First-principles data

crystal & symmetry & functional & remark & result \\
\hline
Cs1 K2 O4 Rb1 & No. 5 & MACE-MPA-0 (machine-learned potential) & - & volume of the conventional unit cell 370.7 Å³; number of atoms in the cell 16 \\
Al4 Co5 & No. 139 & DFT (PBEsol) & - & volume of the conventional unit cell 212.0 Å³; number of formula units Z 2 \\
Ga4 Mn3 & No. 12 & r2SCAN meta-GGA & - & volume of the conventional unit cell 217.4 Å³; number of formula units Z 2 \\
Cu7 O3 & No. 15 & r2SCAN meta-GGA & - & unit cell volume (Z = 16) 1752 Å³ \\
As1 Fe3 & No. 82 & r2SCAN meta-GGA & - & unit cell volume 420.2 Å³; number of formula units Z 8 \\
Co1 Pb8 Pt1 & No. 21 & r2SCAN meta-GGA & - & volume of the unit cell (20 atoms) 536.4 Å³ \\
In1 Ir2 Sc4 & No. 12 & DFT (PBEsol) & - & volume of the conventional unit cell 271.9 Å³; number of atoms in the cell 14 \\
Hf3 Te5 & No. 15 & r2SCAN+rVV10 & - & conventional cell volume 1832 Å³; number of atoms in the cell 64 \\
Cd3 Mg1 Se5 Sn1 & No. 160 & PET-OMat-S (machine-learned potential) & - & cell volume (hexagonal axes) 720.3 Å³; number of formula units Z 3 \\
Cl4 Cs1 In1 K2 & No. 10 & DFT-LDA & - & unit-cell volume 244.8 Å³; number of atoms in the cell 8; volume per atom 30.61 Å³ \\
CsAlSe3 & Cc & DFT (PBEsol) & - & volume of the unit cell 643.8 Å³; number of formula units Z 4 \\
Be3 O7 Si2 & No. 155 & r2SCAN meta-GGA & - & unit cell volume (hexagonal axes) 389.9 Å³; number of formula units Z 3 \\
Nb1 Ni2 O6 Sc1 & No. 146 & r2SCAN+U & - & volume of the conventional unit cell (hexagonal axes, Z = 3) 327.3 Å³ \\
C₁₀H₇I₂NO₃S & No. 2 & SevenNet-0+D3(BJ) (machine-learned potential) & doubtful: it relaxed to a cell whose proportions differ from the given one's by over 8% & volume of the conventional unit cell 612.0 Å³; number of formula units Z 2 \\
BiPS4 & P21/c & r2SCAN+rVV10 & - & volume of the conventional unit cell (Z = 4) 595.9 Å³ \\
Zn2STe & P-4m2 & Stillinger-Weber (force field) & - & unit cell volume (4 atoms) 96.92 Å³; volume per atom 24.23 Å³ \\
Cu4 O5 Pt1 & No. 12 & r2SCAN+U+rVV10 & - & conventional cell volume 459.2 Å³; number of atoms in the cell 40; volume per atom 11.48 Å³ \\
Ir3 Rh1 Si2 & No. 115 & r2SCAN meta-GGA & - & conventional cell volume 87.84 Å³; number of formula units Z 1; volume per atom 14.64 Å³ \\
Al1 As2 Ga3 P2 & No. 35 & MS1 & - & conventional cell volume 349.5 Å³; number of formula units Z 2 \\
Al5 Ga1 P6 & No. 6 & PET-OMAD-S (machine-learned potential) & - & cell volume V 244.9 Å³; number of formula units Z 1 \\
AlSbO4 & P21 & HSE06 hybrid DFT & - & cell volume V (Z = 2) 240.3 Å³ \\
Cd4 S1 Se2 Te1 & No. 156 & Stillinger-Weber (force field) & - & volume of the conventional unit cell (8 atoms) 227.1 Å³ \\
Mo2 S2 Se1 Te1 & No. 156 & PET-MAD-S 1.6+D3(BJ) (machine-learned potential) & - & volume of the unit cell (6 atoms) 120.6 Å³ \\
HfTiAl & P63/mmc & r2SCAN meta-GGA & - & unit cell volume (6 atoms) 108.4 Å³ \\
rocksalt TaC & - & DFT (PBE) & - & unit cell volume 89.85 Å³; number of atoms in the cell 8 \\
FeNiAu2 & P4mm & r2SCAN meta-GGA & doubtful: it relaxed to a cell whose proportions differ from the given one's by over 8% & unit cell volume (Z = 1) 58.30 Å³ \\
Ge1 O8 P2 Th1 & No. 2 & r2SCAN meta-GGA & - & cell volume V (24 atoms) 307.0 Å³ \\
Cu1 F1 H1 O1 & No. 14 & r2SCAN+rVV10 & - & volume of the unit cell 154.1 Å³; number of formula units Z 4 \\
half-Heusler GdPdBi & - & r2SCAN meta-GGA & - & volume of the conventional unit cell 304.8 Å³; number of atoms in the cell 12; volume per atom 25.40 Å³ \\
IrO2 & P42/mnm & DFT-LDA & - & conventional cell volume 62.56 Å³; number of atoms in the cell 6; volume per atom 10.43 Å³ \\
PdAgAuIn & P3m1 & PET-OMat-S (machine-learned potential) & - & cell volume V 74.94 Å³; number of formula units Z 1 \\
Hf2Nb3Ge4 & Pnma & r2SCAN meta-GGA & - & unit-cell volume 623.2 Å³; number of formula units Z 4; volume per atom 17.31 Å³ \\